{"formula": "CsCl-type cobalt monosilicide", "sg": "Pm-3m", "xc": "PBEsol+SOC", "total magnetization [μB per formula unit]": 0.48}